First-principles data

At the DFT (r2SCAN) level, SrGaO (P2_1/m) shows a total magnetic moment per formula unit of 0.00 μB.

According to revPBE+D3, tetragonal V5Si3 has a magnetic moment per formula unit of 0.00 μB.

At the DFT (r2SCAN) level, Pd6Te (R-3m) shows a net magnetic moment of 0.00 μB per formula unit.

According to DFT (r2SCAN), Cu3Ga4Al (R-3m) has a total spin moment of 0.00 μB/formula unit.

At the DFT (r2SCAN) level, Ca3C3Br2 (Cmcm) shows a magnetic moment of 0.00 μB per formula unit.

According to DFT (PBEsol), Ir3Co5 (Cmm2) (remark: another spin order may be lower) has a net moment per formula unit of 6.86 μB.

At the DFT (r2SCAN) level, Co4Al3Si (P4/mmm) shows a magnetic moment of 1.57 μB per formula unit.

According to DFT (r2SCAN), PrFeSi3 (I4mm) (remark: 4f moments left out) has a total magnetic moment per formula unit of 0.16 μB.

According to DFT (r2SCAN), Ni14IrPt (Amm2) has a net magnetic moment of 11.01 μB/formula unit.

According to DFT (r2SCAN), Sr3V5S11 (C2/c) has a total spin moment of 7.00 μB per formula unit.

According to HSEsol, vacancy-ordered double perovskite Cs2HfBr6 has a magnetic moment of 0.00 μB per formula unit.

At the DFT (r2SCAN) level, Cs3Ag2CuF9 (P-3m1) shows a net magnetic moment of 0.99 μB/formula unit.

At the DFT (r2SCAN) level, 6H-BaTcO3 (P6_3/mmc) shows a magnetic moment of 0.00 μB/formula unit.

According to DFT (r2SCAN), KSi3AsSe5 (P1) has a magnetic moment of 0.00 μB per formula unit.

At the DFT (r2SCAN) level, TlS (R-3m) shows a magnetic moment of 0.00 μB per formula unit.

According to r²SCANh, PdPtTi4Sn14O40 (P-1) has a total spin moment of 0.00 μB/formula unit.

According to hybrid DFT (HSE06), Sr3CaTi4O12 (Pm) has a total magnetic moment per formula unit of 0.00 μB.

According to DFT (r2SCAN), RbTlSe2 (I4/mcm) has a net magnetic moment of 0.00 μB per formula unit.

According to hybrid DFT (HSE06), Y3Co2Pd (P4/mmm) has a magnetic moment of 1.09 μB/formula unit.

According to SOGGA, BaSrCaFeO6 (P42/mmc) (remark: another spin order may be lower) has a magnetic moment of 4.0 μB per formula unit.

At the DFT (r2SCAN) level, ZrCr5P3 (P21/m) shows a net magnetic moment of 0.00 μB per formula unit.

At the DFT (r2SCAN) level, BeSiBN3 (Cc) shows a magnetic moment of 0.00 μB per formula unit.

According to r²SCAN+rVV10, L21 Ni2VGa has a magnetic moment per formula unit of 0.00 μB.

At the DFT (r2SCAN) level, KBa3RuO6 (R-3c) shows a magnetic moment of 0.00 μB/formula unit.